Calculated properties

Q: What does GW (G₀W₀@r²SCAN) give for orthorhombic Te2SeO7 (Pmn2_1, no. 31)?
A: The calculated minimum direct band gap is 5.38 eV, the quasiparticle renormalization factor Z at the VBM is 0.78, the quasiparticle weight at the conduction band minimum is 0.81, the calculated E_g^SOC is 5.18 eV and the calculated lowest direct energy gap with spin–orbit effects is 5.31 eV.

Q: What does r2SCAN give for cubic MgZrN2 (Fd-3m, no. 227)?
A: The calculated minimum direct band gap is 1.12 eV.

Task: estimate the HSE06 result for cubic Sr2AlSbO6 (Fm-3m, no. 225).
Answer: calculated minimum direct band gap 4.13 eV, calculated E_g^SOC 4.13 eV and calculated lowest direct energy gap with spin–orbit effects 4.13 eV

Q: What does HSE06 give for monoclinic Au(NO2)(NO3)4 (P2_1/c, no. 14)?
A: The calculated minimum direct band gap is 3.79 eV, the calculated E_g^SOC is 3.80 eV and the calculated lowest direct energy gap with spin–orbit effects is 3.82 eV.

Q: What does HSE06 give for monoclinic C6H8N4O4 (Cc, no. 9)?
A: The calculated minimum direct band gap is 3.83 eV and the calculated E_g^SOC is 3.77 eV.

Q: What does B3LYP give for cubic Sc2O3 (at the r2SCAN geometry)?
A: The calculated minimum direct band gap is 5.96 eV.
As measured, Sc2O3 (Ia-3) has a band gap of 6.0 eV (cubic).

Task: estimate the HSE06 result for trigonal BiRu2O6 (P-31m, no. 162).
Answer: calculated minimum direct band gap 0.69 eV

Q: What does HSE06 give for Dy2ZrS5 (Pnma) (remark: 4f levels left out)?
A: The calculated minimum direct band gap is 2.01 eV.